formula & space group & system & functional & remark & result \\
\hline
δ′-SrSiO$_3$ & - & strontium vacancy, site 4e at 0.22 0.1 0.13 & r²SCAN with HSE06 band edges & further charges may be stable & ε(2+/+) − E$_v$ 0.32 eV; E$_c$ − ε(2+/+) 6.18 eV; ε(-/2-) − E$_v$ 2.20 eV; E$_c$ − ε(-/2-) 4.31 eV \\
wurtz-stannite Li$_2$CdSiS$_4$ & - & nitrogen on the sulfur site, site 2a at 0 0.69 0.34 & r²SCAN with HSE06 band edges & further charges may be stable & ε(2+/0) − E$_v$ 0.47 eV; E$_c$ − ε(2+/0) 3.39 eV; ε(0/-) − E$_v$ 1.27 eV; E$_c$ − ε(0/-) 2.60 eV \\
4H-SiC & P63mc & Sc on Si's site next to Si on C's site & r2SCAN & Sc_Si–Si_C(+4) may not be converged & ε(4+/3+) − E$_v$ -0.15 eV \\
TiO2-II & Pbcn & F on O's site & r²SCAN with HSE06 band edges & further charges may be stable & ε(+/0) − E$_v$ 3.77 eV; E$_c$ − ε(+/0) 0.42 eV \\
cubic InAs & F-43m, cubic & titanium on the indium site & r²SCAN+rVV10 with HSE06 band edges & - & ε(+/0) − E$_v$ 0.42 eV; E$_c$ − ε(+/0) 0.00 eV \\
Ga(IO$_3$)$_3$ & P6$_3$, hexagonal & oxygen vacancy, site 6c at 0.05 0.22 0.89 & HSE06 & - & ε(2+/0) − E$_v$ 1.67 eV; E$_c$ − ε(2+/0) 3.24 eV \\
Zr$_2$N$_2$Se & P6$_3$/mmc, hexagonal & selenium vacancy & DD-RSH-CAM & further charges may be stable & ε(2+/+) − E$_v$ 1.16 eV; E$_c$ − ε(2+/+) 0.04 eV; ε(+/0) − E$_v$ 1.19 eV; E$_c$ − ε(+/0) 0.01 eV \\
In2S3 & R-3c & Mg on In's site & DD-RSH-CAM & - & ε(3+/+) − E$_v$ 0.71 eV; E$_c$ − ε(3+/+) 0.86 eV; ε(+/-) − E$_v$ 0.93 eV; E$_c$ − ε(+/-) 0.64 eV \\